LaBaTe$_2$ (space group R-3m, No. 166) by r²SCAN -> volume of the unit cell (hexagonal axes) 460.2 Å³, number of formula units Z 3
NiAs-type BiRh (space group P6$_3$/mmc, No. 194) by CHGNet 0.3.0 (machine-learned potential) -> unit-cell volume (4 atoms) 86.10 Å³
Mg$_3$Sb$_2$ (trimagnesium diantimonide) (space group Pn-3m, No. 224) by LDA -> unit cell volume (10 atoms) 287.5 Å³
ordered Na$_{0.75}$Li$_{0.25}$Br (space group Pm-3m, No. 221) by r²SCAN -> unit cell volume 201.2 Å³, number of atoms in the cell 8
Re$_6$C$_3$N (space group P-6m2, No. 187) by r²SCAN -> unit-cell volume 222.8 Å³, number of formula units Z 2, volume per atom 11.14 Å³
antiperovskite PbSr$_3$O by HSE06 -> volume of the conventional unit cell (5 atoms) 138.9 Å³
Ta$_5$Ge$_3$ (space group I4/mcm, No. 140) by PET-OMat-S (machine-learned potential) -> volume of the unit cell (Z = 4) 537.8 Å³
Sn$_2$NdLi (space group Cmcm, No. 63) by r²SCAN -> volume of the unit cell (16 atoms) 388.5 Å³